With HSE06+SOC, we obtain for the junction between Sn0.09375Ge0.90625 and magnesium sulfide on GaAs(110) (remark: this method failed a lab check: barrier for electrons) a conduction band discontinuity ΔEc (positive if higher in MgS) of 0.655 eV. With hybrid DFT (HSE06), we obtain for MgCu2Zn3Si2 [No. 156] a DOS within ~0.2 eV of EF of 0.224 states/eV per atom. With r2SCAN+rVV10, we obtain for BaAl2Se2S2 [No. 66] (at T = 600 K) a phonon thermal conductivity in the a direction inside one 100 nm grain of 1.7 W/(m K), a phonon thermal conductivity in the b direction inside one 100 nm grain of 1.0 W/(m K) and a c-axis lattice thermal conductivity of a single 100 nm grain of 0.70 W/(m K). Calculations on CdC10N2H8I2 [No. 65] with r2SCAN+rVV10 yield a 2p orbital population per C atom (occupied states) of 2.6, an occupied C 2p band center relative to the valence band maximum of -5.34 eV, a 5p orbital population per I atom (occupied states) of 5.6 and an occupied I 5p band center relative to the valence band maximum of -1.17 eV. Calculations on LiCaAs [No. 62] (at T = 600 K) with DFT (r2SCAN) yield a lattice contribution to the thermal conductivity of 2.5 W/(m K), a κL (isotopically pure) of 2.5 W/(m K), a κ_lat (grain size 100 nm) of 2.1 W/(m K), a lattice contribution to the thermal diffusivity of 1.3 mm²/s, a volumetric specific heat at constant volume of 1.97 MJ/(m³ K) and a heat-capacity-weighted anharmonic linewidth-to-frequency ratio in percent of 3.4. With r2SCAN+rVV10, we obtain for Li2TlSbBr6 [No. 148] a first-neighbor distance r(Li–Br) of 2.70 Å, a first-neighbor distance r(Sb–Br) of 2.81 Å and a first-neighbor distance r(Tl–Br) of 3.28 Å. With r2SCAN+rVV10, we obtain for I41/amd YSi2(001) on C2/m NbSb2(20-1) an interfacial work of separation of 1.19 J m-2, a shortest distance across the interface of 2.55 Å and a contact potential difference of -0.194 eV. With DFT (r2SCAN), we obtain for La4Co3C5 [C2/m] an average net Bader charge per La atom of 1.50 e, an average net Bader charge per Co atom of -0.15 e and an average net Bader charge per C atom of -1.11 e. Calculations on Ga3AlN4 [No. 6] with G0W0@r2SCAN yield a calculated minimum direct gap minus fundamental gap from G0W0, excluding exciton binding of 0.00 eV. With r2SCAN with HSE06 band edges, we obtain for Bi on Cd2SeTe(001) (remark: this method failed a lab check: a barrier's change between two contacts on one III–V crystal; this method failed a lab check: a barrier's change between two nitrides or other such compounds on Si or Ge) a Schottky barrier to the valence band of 0.69 eV. Calculations on Al3SbTe3 [Pna21] with r2SCAN+rVV10 yield a calculated density of 4.44 g/cm³, a formation energy ΔEcp relative to the most competing phases of 16 meV atom⁻¹ and an atomisation energy per atom of 3.49 eV/atom. Calculations on GaSbO4 [P21/c] with DFT (r2SCAN) yield an absolute value of eQV_zz/h at the antimony nucleus of 163 MHz and a highest NQR transition frequency for Sb of 48.6 MHz. With r2SCAN, from the Fermi surface, we obtain for TaGa [P4/mmm] an average plasma frequency ωp of 6.41 eV. With DFT (r2SCAN), we obtain for Ra3RuO6 [No. 12] (remark: the magnetic order is undecided) a maximum local moment m_max of 1.07 μB, a saturation magnetic polarisation Js of 0.13 T and a magnetic energy difference ΔE = E_other − EFM (lowest-energy other order) of 0.0 meV per magnetic atom. Calculations on MnSc2VO6 [No. 1] with r2SCAN+U yield an absolute value of eQV_zz/h at the vanadium nucleus of 7.59 MHz and a highest NQR transition frequency for V of 1.63 MHz. With r2SCAN with the coupling to phonons, we obtain for Rb2Ag2Zn [No. 71] (spin-orbit: if heavy) a r2SCAN electronic specific heat coefficient γ, including any spin-orbit correction of 7.71 mJ/(mol K²). Calculations on Sc3SiTe2 [No. 166] with DFT (r2SCAN) yield a bulk modulus B0 of 70 GPa. Calculations on Gd3YO6 [No. 206] with DFT (r2SCAN) yield a magnetic moment of 0.0 μ_B/atom. With r2SCAN+SOC, we obtain for electrons in AuInSnSe3 [Cmcm] (remark: The undoped crystal's own electrons and holes change the coefficient by 10 μV/K or more up to 10¹⁹ per cm³ at 600 K and up to 10¹⁹ at 900 K, and the second set's often at heavier doping and lower temperature too. Those values hang on the gap, and on giving electrons and holes the same relaxation time. r2SCAN usually makes a gap too narrow. HSE06 gives these bands a gap of 0.63 eV) a (S²σ/τ)_max at T = 300 K of 9.5 ×10¹⁰ W/(m K² s), a (S²σ/τ)_max at T = 600 K of 26 ×10¹⁰ W/(m K² s) and a (S²σ/τ)_max at T = 900 K of 41 ×10¹⁰ W/(m K² s). Calculations on NdPt2(111)/CaZn2As2(0001) with r2SCAN+rVV10 yield a shortest distance across the interface of 2.43 Å and an interface dipole of -0.189 eV. With DFT (r2SCAN), we obtain for Hf3SnO8 [No. 71] a calculated density of 8.681 g/cm³, an average nearest-neighbor distance of 2.075 Å, a lattice constant a of 6.434 Å, a b-axis lattice constant of 6.803 Å, a c-axis lattice parameter of 6.837 Å and a mean distance between the tin site and the 6 closest atoms of 2.074 Å. With r2SCAN+rVV10, we obtain for KCaYCl6 [No. 163] an energy offset between the first and second valence bands of 0.00 eV. With hybrid DFT (HSE06), we obtain for ScFeO3 [No. 99] a magnetic moment of 0.0 μ_B/atom. Calculations on C6H14AgClN2O4 [No. 11] with r2SCAN and r2SCAN+rVV10 yield an electronic part of the relative permittivity (εel) of 2.65, a phonon contribution to the static permittivity of 1.81, a n of 1.63, an optical anisotropy Δn of 0.029, a R (below Eg) of 0.057 and an electronic polarizability of 20.4 Å³ per formula unit. With AM05, we obtain for Be3CdSeTe3 [No. 160] (remark: doubtful: it includes the strain energy of another functional's geometry) an E_f of -0.3 eV/atom. Calculations on Pb6(BAs4O16)(AsO4) [No. 81] with DFT (r2SCAN) yield an average net Bader charge per Pb atom of 1.52 e, an average net Bader charge per B atom of 2.45 e, an average net Bader charge per As atom of 2.80 e and an average net Bader charge per O atom of -1.28 e. Calculations on Na2Cu(AsO4)(CO3) [P21/m] with r2SCAN shifted to the HSE06 gap yield a 589 nm refractive index along an indicatrix axis inclined at 13° to a of 1.90, a refractive index at 589 nm at 13° to the c axis of 2.37 and a refractive index n at 7° from [010] (λ = 589 nm) of 2.39. Calculations on BaInGeH [No. 156] (in the unit cell of SrInGeH) with SevenNet-0 (machine-learned potential) yield a lowest Γ-point phonon frequency excluding acoustic modes (imaginary reported as negative) of 65.66 cm-1. Calculations on Pd2InAl [P4/mmm] with DFT (r2SCAN) yield an imaginary part of the interband dielectric function at 0.5 eV of 19, an imaginary part of the interband dielectric function at 0.75 eV of 5.3, an imaginary part of the interband dielectric function at 1 eV of 2.7, an imaginary part of the interband dielectric function at 1.25 eV of 1.9, an imaginary part of the interband dielectric function at 1.5 eV of 3.9 and an imaginary part of the interband dielectric function at 2 eV of 7.5. Calculations on antifluorite Li2S [No. 225] (at T = 300 K) with DFT (r2SCAN) yield a phonon frequency below which 50% of the heat is carried of 120 cm-1 and a phonon frequency below which 90% of the heat is carried of 306 cm-1. With the RPA on the volume (on r2SCAN's orbitals), we obtain for FeSi-type TcSi a V0 (RPA) of 13.53 A^3/atom. Calculations on bilayer GePSe with r2SCAN+rVV10 (remark: this method failed a lab check: work of separation) yield a work of adhesion of 0.257 J m-2.